Compound & Space group & System & Functional & Result \\
\hline
CsVCl6 & F-43m & - & SevenNet-0 (machine-learned potential) & V/N 34.2 Å^3/atom \\
CuCdGaS$_3$ & Cm & Cd-on-Cu antisite defect, under the most favorable growth conditions for the defect & r²SCAN with HSE06 band edges & formation energy at the VBM for charge state +1 -0.55 eV; formation energy at the VBM for charge state 0 0.84 eV \\